DFT results

Compound, Symmetry, Case, Theory, Remark, Result
Cd2FeOsO6, P21/c, -, r2SCAN+U, the magnetic order is undecided, largest atomic moment 3.97 μB; magnetisation 0.00 T
RhPdZnIn, F-43m, -, DFT-r2SCAN, -, plasma frequency 5.90 eV; rms Fermi velocity 6.00 ×10⁵ m/s; resistivity times mean free path 10.7 ×10⁻¹⁶ Ω m²
MgV4O8, C2, -, r2SCAN+U, -, bulk over shear modulus 2.20; longitudinal sound speed 7.23 km/s; transverse sound speed 3.84 km/s; mean sound speed 4.30 km/s; Debye temperature 572 K; minimum lattice thermal conductivity 1.7 W/(m K)
tetragonal TiAl3 (001) on top of monoclinic Ba2ZnO3 (001), -, -, r2SCAN+rVV10, this method failed a lab check: work of separation, work of separation 1.37 J/m²
La2NiIr4As3, P-4m2, -, DFT-r2SCAN, -, field gradient Vzz (La) -2.21 ×10²¹ V/m²; quadrupole coupling size (La) 11.0 MHz; highest NQR line (La) 2.33 MHz; field gradient Vzz (Ni) -0.96 ×10²¹ V/m²; field gradient's asymmetry (Ni) 0.06
Rb2TbSbTe4, P2/m, -, r2SCAN+rVV10, -, hole mass (along a) 0.36 m_e; hole mass (along b) 1.3 m_e; hole mass (normal to the ab plane) 19 m_e
KCrP2SeS6, C2, -, r2SCAN+rVV10, -, net magnetic moment 0.0 μB per atom
RbSe, P-6m2, -, PET-MAD-S 1.6 (machine-learned potential), -, volume 39 Å³ per atom
CsK2GaBi2, Ibam, -, r2SCAN+rVV10, -, field gradient Vzz (Cs) -13.8 ×10²¹ V/m²; field gradient's asymmetry (Cs) 0.02; quadrupole coupling size (Cs) 1.14 MHz; highest NQR line (Cs) 0.245 MHz; field gradient Vzz (K) -2.26 ×10²¹ V/m²; field gradient's asymmetry (K) 0.16
rhombohedral Bi (01-12) on top of cubic BAs (110), -, -, r2SCAN+rVV10, -, shortest distance across 2.43 Å; interface dipole -1.25 eV
NdCo4B4, P42/n, -, DFT-r2SCAN, -, density 7.54 g/cm³
AuTa2F12, P-1, -, r2SCAN+rVV10, -, highest phonon frequency 738 cm-1; highest longitudinal phonon frequency at gamma 737 cm-1; mean phonon frequency 284 cm-1; Debye temperature of the mean phonon frequency 544 K; widest phonon gap 35 cm-1; zero point energy 52.7 meV/atom
Ag2SeO4, I-42m, -, DFT-r2SCAN, -, "electrons per atom (filled shells, Ag 4d) 9.9; band centre from the valence band top (filled shells, Ag 4d) -2.35 eV; electrons per atom (filled shells, Se 4p) 1.4; band centre from the valence band top (filled shells, Se 4p) -7.28 eV; electrons per atom (filled shells, O 2p) 4.9; band centre from the valence band top (filled shells, O 2p) -4.33 eV"
Ca3AlO, Pm-3m, -, DFT-r2SCAN, -, shear modulus 32.2 GPa; Young's modulus 80.9 GPa; Poisson ratio 0.25; density 2.42 g/cm³; hydrostatic bulk modulus 55.0 GPa; universal anisotropy index 1.6
Sc2Mg3Zr, P4/mmm, -, DFT-r2SCAN, -, states at the Fermi level per eV per atom of its element (Sc 3d) 1.19; states at the Fermi level per eV per atom of its element (Zr 4d) 1.09
MgCoBO4, Pnma, "silicon atom occupying a boron lattice site (SiB), in the growth limit that most favours this defect", r2SCAN with HSE06 band edges, -, formation energy with Fermi level at valence band top (charge +1) -1.17 eV; formation energy with Fermi level at valence band top (charge 0) 2.01 eV